Computed values

| formula | space group | case | method | remark | result |
|---|---|---|---|---|---|
| orthorhombic Zr3Nb | #25 | - | PBEsol | - | λ_ep 1.006; electron MFP at 300 K 2.231 nm |
| hexagonal GaPtTh | #189 | - | PBEsol with spin–orbit coupling | - | dimensionless electron–phonon coupling (EPC) strength λ 0.25; relative contribution of the three lowest phonon branches to λ 31 %; superconducting transition temperature 0.00 K; superconducting critical temperature T_c (anisotropic calculation) 0.00 K; phonon-enhanced Sommerfeld coefficient 3.1 mJ/(K² mol of formula units); electronic density of states N(E_F) for both spin directions 0.36 per eV per atom |
| tetragonal Zn2HgMgS4 | #121 | Zn-site Li | r2SCAN with HSE06 band edges | - | number of unpaired electrons per defect of charge +1 0.00; number of unpaired electrons per defect of charge 0 1; number of unpaired electrons per defect of charge -1 0.00 |
| tetragonal TiSiO4 | #119 | - | MACE-MPA-0 (machine-learned potential) | - | lowest Γ-point phonon frequency excluding acoustic modes (imaginary reported as negative) 231.2 cm^-1 |
| Na3CoO4 | Pmn21 | - | r2SCAN+U | - | compression modulus 44 GPa |
| orthorhombic PtSrGeSi | #63 | - | r²SCAN | - | imaginary part of the dielectric constant due to interband transitions at 0.5 eV 42; imaginary part of the dielectric constant due to interband transitions at 0.75 eV 23; imaginary part of the dielectric constant due to interband transitions at 1 eV 23; imaginary part of the dielectric constant due to interband transitions at 1.25 eV 15; imaginary part of the dielectric constant due to interband transitions at 1.5 eV 15; imaginary part of the dielectric constant due to interband transitions at 2 eV 9.8 |
| monoclinic AlNi4Si | #12 | - | r²SCAN | - | nickel 3d occupation number per atom 8.9; E_F-referenced center of mass of the occupied Ni 3d partial DOS -2.11 eV; aluminum 3p occupation number per atom 2.5; E_F-referenced center of mass of the occupied Al 3p partial DOS -4.59 eV; silicon 3p occupation number per atom 3.0; E_F-referenced center of mass of the occupied Si 3p partial DOS -5.33 eV |
| U3HfZr2N6 | C2/m | - | r²SCAN | - | formation energy -1.8 eV per atom |
| cubic TiBa4As4 | #218 | - | r2SCAN+rVV10 | - | E(VB) − E(VB−1) 0.00 eV |
| cubic Al3InP4 | #215 | Al-site Mg | r2SCAN with HSE06 band edges | further charges may be stable | number of unpaired electrons per defect of charge 0 1; number of unpaired electrons per defect of charge -1 0.00 |
| AgTaF6 | R-3 | - | r²SCAN | - | elastic tensor component C11 17.6 GPa; elastic tensor component C12 3.4 GPa; elastic tensor component C13 10.3 GPa; elastic tensor component C33 19.4 GPa; elastic tensor component C44 10.9 GPa; elastic tensor component C14 -5.8 GPa |
| hexagonal CuNi3FeLa | #187 | - | r²SCAN | - | formation energy -0.1 eV per atom |